| Compound | Space group | Case | Method | Remark | Result | experiment |
|---|---|---|---|---|---|---|
| AgScSe2 | P-421m | - | DFT (r2SCAN) | - | distance to the convex hull 35 meV per atom; atomisation energy per atom 4.23 eV per atom; ρ_calc 5.88 g cm⁻³ | AgScSe2 (orthorhombic, AgErSe2 type, P212121): density = 5.33 g/cm³ (X-ray density) |
| Bi2Sb2Te3Se3 | R3m | - | r2SCAN+rVV10 | - | ρ_calc 6.83 g cm⁻³; decomposition energy ΔEd (compound minus competing phases) 3 meV per atom; atomisation energy per atom 2.90 eV per atom | - |
| Mn6Cu3Ga intermetallic | P4/nmm | - | DFT (r2SCAN) | - | enthalpy of formation -0.13 eV per atom | - |
| FeSeO4F | P-1 | T = 600 K | r2SCAN+U | - | frequency ω at which the normalized cumulative κL reaches 50% 59 cm⁻¹; frequency ω at which the normalized cumulative κL reaches 90% 278 cm⁻¹ | - |
| C6H12N3OP | R3m | under 2 GPa | r2SCAN+D3(BJ) | - | calculated band gap 4.43 eV | - |
| BaCu2FeS4 (barium copper iron sulfide) | I-42m | - | DFT (r2SCAN) | - | V/N 21.0 Å³/atom | - |
| DyNiSb2 (dysprosium nickel antimonide) | P4/nmm | - | DFT (r2SCAN) | 4f levels left out | calculated electronic band gap Eg with SOC included 0.00 eV | - |
| C5H4BrNO | Pna21 | - | r2SCAN+rVV10 | - | c-axis hole effective mass 17 m₀; hole effective mass along a 24 m₀ | - |
| Ca4AgSnN2 (calcium silver tin nitride) | Amm2 | -1.2% strain applied along the [001] axis | r2SCAN-L | - | density of electronic states g(E) within roughly 0.2 eV on either side of the Fermi level 0.261 states/eV per atom | - |
| Ti6Ga2O (titanium gallium oxide) | Fm-3m | (111) slab | DFT (r2SCAN) | - | specific surface energy 1.90 J m⁻² | - |
| CsZnAlAs2 (cesium zinc aluminum arsenide) | I-4m2 | temperature: 300 | Boltzmann equation in PET-MAD, on a structure that the potential relaxed and DFT didn't | - | direction-averaged lattice thermal conductivity at room temperature from the phonon BTE with a machine-learning interatomic potential 1.74 W/mK; lattice thermal conductivity along the most conductive direction at room temperature from the Boltzmann transport equation with a machine-learned potential 2.25 W/mK; phonon thermal conductivity κph in the direction where it is lowest, from the Boltzmann equation with an ML potential at room temperature 0.72 W/mK; lattice thermal conductivity anisotropy ratio κ_max/κ_min at room temperature (BTE, machine-learned potential) 3.10; orientation-averaged phonon thermal conductivity at room temperature excluding phonon-isotope scattering (BTE with MLIP force constants) 1.75 W/mK; average phonon broadening relative to mode frequency at room temperature from the BTE with a machine-learning force field 3.59 % | - |
| amorphous Al0.6P0.4O1.16N0.5–4H-SiC interface | - | - | DFT (r2SCAN) | a learned potential made the glass | ρ (insulator) 2.573 g cm⁻³; ion-clamped dielectric constant of the insulator 2.698 | - |
| Hf2RuAu intermetallic | P4/mmm | - | DFT (r2SCAN) | - | electric field gradient asymmetry η at the hafnium nucleus 0.00; electric field gradient asymmetry η at the ruthenium nucleus 0.00 | - |
| ordered Si0.5Ge0.5 | R3 | neutral Ge antisite on the Si site (Ge_Si) (next to 4 Ge), 32-atom supercell, Ge-rich conditions | PET-MAD-S 1.6 (machine-learned potential) | - | ΔEf 0.35 eV | - |
| SrScIr4 intermetallic | F-43m | - | DFT (r2SCAN) | - | Vzz at the Sr nucleus 0.00 ×10²¹ V/m²; Vzz at the Sc nucleus 0.00 ×10²¹ V/m² | - |
| cubic Cs2TeCl6 (110)/tetragonal CuInSe2 (110) | - | - | r2SCAN+rVV10 | - | work of interfacial separation 0.288 J m⁻²; minimum atom–atom distance between film and substrate 2.43 Å; interface dipole potential step ΔV -0.951 eV | - |